formula, system, method, remark, result
"P4/nmm TaMoN(001) contact to P2/c ScNbO4(010), coincidence cell 2", -, r2SCAN+rVV10 with HSE06 band edges, this method failed a lab check: a barrier's change between two metals on one substrate, Schottky barrier to the conduction band 0.597 eV; Schottky barrier to the valence band 4.54 eV
Fe/AlGaN2(10-10) contact, -, r2SCAN with HSE06 band edges, this method failed its lab check, Schottky barrier to the conduction band 1.95 eV; Schottky barrier to the valence band 2.23 eV
"Te-for-N substitution at the Pt/GaN interface, Pt(311) on GaN(10-10)", 2.02×10¹⁴ per cm², HSE, a lone dopant may differ; an idealized interface; the same calculation in r2SCAN failed its lab check on Si and Ge, electron Schottky barrier height 1.60 eV; p-type SBH 1.59 eV
a-B0.6Nb0.4O1.9/4H-SiC interface, -, r2SCAN with hybrid band edges, a learned potential made the glass; this method failed a lab check: barrier for electrons, conduction band discontinuity (B0.6Nb0.4O1.9 relative to 4H-SiC) 0.475 eV
Pm-3m TmMg(100) on Fm-3m KH(100), -, r2SCAN+rVV10 with HSE06 band edges, this method failed a lab check: a barrier's change between two metals on one substrate; 4f levels left out, Schottky barrier to the conduction band 0.60 eV; Schottky barrier to the valence band 3.90 eV
TiAl on CdZnTe2(001), -, r2SCAN with HSE06 band edges, this method failed a lab check: a barrier's change between two contacts on one III–V crystal; this method failed a lab check: a barrier's change between two nitrides or other such compounds on Si or Ge, Schottky barrier to the conduction band 0.71 eV; Schottky barrier to the valence band 0.76 eV
rock salt-type SrO(110) covered by Ti(0001), -, r2SCAN+rVV10 with HSE06 band edges, -, Schottky barrier to the conduction band 0.62 eV
"TaSi2/Si(110) contact, with interfacial Be", -, r2SCAN with HSE06 band edges, this method failed its lab check, Schottky barrier to the conduction band 0.47 eV; Schottky barrier to the valence band 0.65 eV
ScPd2Ga/β-Ga2O3(001) contact, -, r2SCAN with HSE06 band edges, this method failed its lab check, Schottky barrier to the conduction band -0.03 eV; Schottky barrier to the valence band 4.22 eV
"Fm-3m Au(111) on C2/c Al2Ge2O7(110), fit 3", -, r2SCAN+rVV10 with HSE06 band edges, this method failed a lab check: a barrier's change between two metals on one substrate, Schottky barrier to the conduction band 3.51 eV; Schottky barrier to the valence band 2.15 eV
WNi4/AlN(000-1) contact, -, r2SCAN with HSE06 band edges, this method failed its lab check, Schottky barrier to the conduction band 2.92 eV; Schottky barrier to the valence band 2.69 eV
Tm/GaSb(100) contact, -, r2SCAN with HSE06 band edges, this method failed a lab check: a barrier's change between two contacts on one III–V crystal; this method failed a lab check: a barrier's change between two nitrides or other such compounds on Si or Ge; 4f levels left out, Schottky barrier to the conduction band -0.07 eV; Schottky barrier to the valence band 0.61 eV
YS/3C-SiC(110) contact, -, r2SCAN with HSE06 band edges, this method failed its lab check, Schottky barrier to the conduction band 0.40 eV; Schottky barrier to the valence band 1.82 eV
a-La0.9Y0.1O1.09N0.27/4H-SiC interface, -, r2SCAN with hybrid band edges, a learned potential made the glass; this method failed a lab check: barrier for electrons, conduction band discontinuity (La0.9Y0.1O1.09N0.27 relative to 4H-SiC) -0.0890 eV
ZrO2(111) (baddeleyite type) covered by Ir(001), -, r2SCAN+rVV10 with HSE06 band edges, -, Schottky barrier to the conduction band 1.86 eV
P63/mmc WB2(0001) on I-42m Cu2CdSiTe4(103), -, r2SCAN+rVV10 with HSE06 band edges, this method failed a lab check: a barrier's change between two metals on one substrate, Schottky barrier to the conduction band 0.924 eV; Schottky barrier to the valence band 0.215 eV